DFT results

## tetragonal NbSi₂TaY₂ (space group P-4m2)
PBEsol+DMFT results
electronic specific-heat coefficient γ: 22.272 mJ/(mol K²)

## rhombohedral MoO₂Sc (space group R-3m)
PBEsol+DMFT results
electronic specific-heat coefficient γ: 6.528 mJ/(mol K²)

## YMg11Cu (space group C2/m)
r²SCAN results
energy above the convex hull: 22 meV/atom
cohesive energy of the solid: 2.10 eV per atom
N(EF): 0.36 per eV per atom
unrenormalized Sommerfeld coefficient γ0: 11.0 mJ/(mol K²)
volumetric mass density: 2.42 g/cc

## monoclinic Cr₇Ga₃ (space group C2/m), uniaxial strain ε = +3% along [010]
PBEsol+DMFT results
electronic specific-heat coefficient γ: 51.46 mJ/(mol K²)

## orthorhombic CaSc₂Se₃ (space group Immm)
r²SCAN results
energy above the convex hull: 67 meV/atom
cohesive energy of the solid: 4.88 eV per atom
N(EF): 0.48 per eV per atom
unrenormalized Sommerfeld coefficient γ0: 6.78 mJ/(mol K²)
volumetric mass density: 4.63 g/cc

## orthorhombic NiPd₂Pt₂Ti (space group Pmc2₁)
r²SCAN results
energy above the convex hull: 19 meV/atom
cohesive energy of the solid: 5.38 eV per atom
N(EF): 0.55 per eV per atom
unrenormalized Sommerfeld coefficient γ0: 7.86 mJ/(mol K²)
volumetric mass density: 13.74 g/cc
heat of formation with spin-orbit effects included: -0.554 eV per atom

## MAB phase AlB₂Mn₂
r²SCAN results
vibrational contribution to the entropy at 50 K: 1.5 J/(mol K)
vibrational contribution to the entropy at 100 K: 12.5 J/(mol K)
vibrational contribution to the entropy at 200 K: 47.0 J/(mol K)
vibrational contribution to the entropy at 298 K: 79.5 J/(mol K)
vibrational contribution to the entropy at 600 K: 152.5 J/(mol K)
vibrational contribution to the entropy at 1000 K: 213.0 J/(mol K)

## trigonal N₄Nb₂TiV (space group P3m1)
PBEsol+DMFT results
electronic specific-heat coefficient γ: 12.328 mJ/(mol K²)

## Cs2BH4 (space group P21/m)
r²SCAN+rVV10 results
energy above the convex hull: 28 meV/atom
cohesive energy of the solid: 2.84 eV per atom
N(EF): 0.17 per eV per atom
unrenormalized Sommerfeld coefficient γ0: 2.73 mJ/(mol K²)
volumetric mass density: 2.27 g/cc

## cubic AlCoFeNb (space group F-43m)
r²SCAN results
energy above the convex hull: 14 meV/atom
cohesive energy of the solid: 5.19 eV per atom
N(EF): 0.29 per eV per atom
unrenormalized Sommerfeld coefficient γ0: 2.76 mJ/(mol K²)
volumetric mass density: 7.39 g/cc

## Zn-substituted Au₈Al₃ (16 of 32 Au sites)
r²SCAN results
remark: it fails the test of stability
relative volume change upon formation from the pure elements: 4.59 %
formation enthalpy: -0.2257 eV/atom
energy above competing phases: 0.0912 eV/atom

## hexagonal Au₆MgZn₆ (space group P6/mmm)
r²SCAN results
energy above the convex hull: 27 meV/atom
cohesive energy of the solid: 2.65 eV per atom
N(EF): 0.26 per eV per atom
unrenormalized Sommerfeld coefficient γ0: 8.1 mJ/(mol K²)
volumetric mass density: 12.57 g/cc
heat of formation with spin-orbit effects included: -0.263 eV per atom

## La2Si2O7 (space group P1)
r²SCAN results
heat capacity at 50 K and constant volume: 32 J/(mol K)
heat capacity at 100 K and constant volume: 84 J/(mol K)
heat capacity at 200 K and constant volume: 152 J/(mol K)
heat capacity at 298 K and constant volume: 192 J/(mol K)
heat capacity at 600 K and constant volume: 244 J/(mol K)
heat capacity at 1000 K and constant volume: 263 J/(mol K)

## double perovskite MgO₆Sr₂W (space group I4/m)
r²SCAN, harmonic, at constant volume results
harmonic heat capacity CV at 298 K (r2SCAN): 195 J/(mol K)

## orthorhombic AuNSc₂ (space group Cmcm)
r²SCAN results
energy above the convex hull: 122 meV/atom
cohesive energy of the solid: 5.46 eV per atom
N(EF): 0.62 per eV per atom
unrenormalized Sommerfeld coefficient γ0: 5.88 mJ/(mol K²)
volumetric mass density: 8.06 g/cc
heat of formation with spin-orbit effects included: -1.416 eV per atom

## PbCeN (space group P4/nmm)
r²SCAN results
energy above the convex hull: 0.0 meV/atom
cohesive energy of the solid: 5.03 eV per atom
N(EF): 0.32 per eV per atom
unrenormalized Sommerfeld coefficient γ0: 2.28 mJ/(mol K²)
volumetric mass density: 8.84 g/cc
heat of formation with spin-orbit effects included: -1.194 eV per atom